Computed values

Co16B15 in Cm; r²SCAN (remark: the magnetic order is undecided); magnetic moment per formula unit 0.00 μB
Rb2MnTeO6 in P-31c; r2SCAN+U; magnetic moment per formula unit 0.00 μB
La4N3 in R-3m; r2SCAN+rVV10; magnetic moment per formula unit 0.46 μB
Pd6ScO8 in Fm-3m; r²SCAN; magnetic moment per formula unit 0.00 μB
Sr2Sb2O2Se3 in C2/m; r²SCAN; magnetic moment per formula unit 0.00 μB
Mo31O45(TeO3) in R3; r2SCAN+U (remark: the magnetic order is undecided); magnetic moment per formula unit 4.0 μB
LaGdLu2Co4Si4 in Imm2; HISS (remark: doubtful: the cell isn't fully relaxed; another spin order may be lower); magnetic moment per formula unit 14.41 μB
W4CrFePtCu in P21/m; r²SCAN; magnetic moment per formula unit 0.00 μB
AgGa in Pmma; r²SCAN; magnetic moment per formula unit 0.00 μB
CrMnSb2O8 in Cmmm; r²SCAN (remark: not the ground state); magnetic moment per formula unit 7.00 μB
sodalite-type Na4Ga3Ge3O12Cl; r²SCAN; magnetic moment per formula unit 0.00 μB
MgGa4 in Cmmm; PBE; magnetic moment per formula unit 0.00 μB
KAu(SO4)2 in C2/c; r2SCAN+rVV10; magnetic moment per formula unit 0.00 μB
NaLi3Mn2Br4Cl4 in Pm; PBEsol (remark: another spin order may be lower); magnetic moment per formula unit 10.00 μB
HfTaCr4 in F-43m; r²SCAN; magnetic moment per formula unit 0.00 μB
SrMgP2Se6 in P-31c; HSEsol; magnetic moment per formula unit 0.00 μB